BeHg3Te4 (P-43m) by PBEsol+D3(BJ) -> calculated electronic gap between occupied and empty levels 0.074 eV
magnesium oxide (MgO) (Fm-3m), nitrogen at the oxygen position paired with interstitial hydrogen by hybrid DFT (HSE06) -> net spin magnetic moment m_s at defect charge +1 1 Bohr magnetons, net spin magnetic moment m_s at defect charge 0 0 Bohr magnetons, net spin magnetic moment m_s at defect charge -2 0 Bohr magnetons